Simulation summary

formula	space group	method	remark	result
monoclinic NbB5O10	P21/c, monoclinic	r2SCAN	-	density 2.44 g/cm³
a-Ta2O5-Bi2O3-ZrO2 (molar ratio 75.7:11.2:13.1)	-	r²SCAN+rVV10	a learned potential made the glass	density 7.634 g/cm³; Young's modulus 86.715 GPa; mean coordination of the cations 5.817; mean bond length 2.020 Å; formation energy -2.914 eV/atom